DFT-PBEsol gives MoC2 (P6_3/mmc) a cell volume V of 104.9 Å³ and a number of formula units Z of 4.
MACE-MPA-0 (machine-learned potential) predicts that Sr2InSbO6 (C2/m) has a unit cell volume of 278.1 Å³ and a number of atoms in the cell of 20.
DFT-PBEsol predicts that SrCu2O2 (I4_1/amd) has a cell volume of 287.2 Å³ and a number of formula units Z of 4.
DFT-PBEsol predicts that La2Pd2Tl (P4/mbm) has a volume of the unit cell of 240.7 Å³ and a number of formula units Z of 2.
rVV10 gives B2 PtAl (Pm-3m) a volume of the unit cell of 30.03 Å³ and a number of atoms in the cell of 2.
DFT-HSE06 gives ScInBiO2 (I4mm) a conventional cell volume (10 atoms) of 183.2 Å³ and a volume per atom of 18.32 Å³.
PET-OMat-S (machine-learned potential) predicts that WMoIrAl (Pmmm) has a unit cell volume of 60.32 Å³ and a number of formula units Z of 1.
DFT-r2SCAN predicts that Ca2CdSO6 (R-3) has a cell volume V (hexagonal axes) of 334.1 Å³ and a number of formula units Z of 3.
DFT-r2SCAN predicts that NiTi6N7 (P2_1/m) has a conventional cell volume of 279.7 Å³ and a number of atoms in the cell of 28.
PET-OMAD-S (machine-learned potential) gives delta′-NbN a unit cell volume (Z = 2) of 42.72 Å³.
DFT-r2SCAN predicts that Cu2AuGe (Pnma) has a unit cell volume (16 atoms) of 233.0 Å³.
PET-OMat-S (machine-learned potential) gives TaNbAs2 (Pc) a cell volume V of 142.0 Å³ and a number of formula units Z of 2.
DFT-r2SCAN predicts that LaTaN3 (Cm) has a volume of the conventional unit cell of 272.4 Å³, a number of atoms in the cell of 20 and a volume per atom of 13.62 Å³.
SevenNet-l3i5+D3(BJ) (machine-learned potential) gives PbSiS4 (P-4m2) a cell volume of 136.9 Å³ and a number of formula units Z of 1.
DFT-r2SCAN predicts that GaAlO3 (R32) has a volume of the unit cell (hexagonal axes, 30 atoms) of 272.9 Å³ and a volume per atom of 9.095 Å³.
r²SCAN+rVV10 predicts that CuBS2 (Pna2_1) has a unit cell volume of 223.8 Å³ and a number of formula units Z of 4.
DFT-r2SCAN predicts that TaNb11 (Immm) has a unit cell volume (Z = 2) of 431.8 Å³ and a volume per atom of 17.99 Å³.
DFT-PBE predicts that Mg10RhNi3 (P6_3/mmc) has a cell volume V of 503.4 Å³ and a number of atoms in the cell of 28.
DFT-PBE gives MgInAl10 (C2/m) a cell volume (24 atoms) of 428.1 Å³.
DFT (LDA) predicts that MgPbC4N4S4 (I-4) (remark: doubtful: it relaxed to a cell whose proportions differ from the given one's by over 8%) has a volume of the unit cell of 489.1 Å³ and a number of atoms in the cell of 28.
DFT-PBEsol predicts that TiTa2Ru4Al (P4/mmm) has a unit cell volume (Z = 1) of 116.6 Å³.
DFT-r2SCAN predicts that BiTaO4 (Pnna) has a cell volume V of 332.9 Å³ and a number of formula units Z of 4.
r²SCAN+rVV10 gives LaLuS3 (Pnma) a unit cell volume (Z = 4) of 480.6 Å³.
MACE-MPA-0 (machine-learned potential) predicts that B2 PdCu (Pm-3m) has a volume of the unit cell of 27.63 Å³, a number of formula units Z of 1 and a volume per atom of 13.81 Å³.